| compound | symmetry | method | avg. distance from P to its 9 NNs [Å] |
|---|---|---|---|
| Fe8SbAs2P | Imm2 | DFT (PBEsol) | 2.402 |